Simulation summary

Crystal & Symmetry & Theory & Other spins edge below the valence band top [eV] & Other spins edge above the conduction band bottom [eV] \\
\hline
RbMnCmWO$_6$ & P2$_1$ & r2SCAN+U & 0.75 & 0.12 \\
Mg2Am3Sb3O14 & R-3m & DFT-r2SCAN & 2.81 & 0.41 \\
Rb3AcNp2Te6 & C2/m & r2SCAN+rVV10 & 0.91 & 0.30 \\
C$_2$H$_2$Cl$_2$Cu$_2$N$_3$ & Pnna & r2SCAN+rVV10 & 0.08 & 3.08 \\
Gd1 O24 Y15 & C2 & DFT-r2SCAN & 0.10 & 0.03 \\
Bi1 F6 Gd1 & Amm2 & DFT-r2SCAN & 0.03 & 0.09 \\
Ba5 Co4 Mn1 O14 & P2$_1$ & r2SCAN+U & 0.12 & 1.84 \\
Ag1 Cu1 F8 Ni2 & Cmmm & r2SCAN+U & 0.30 & 3.81 \\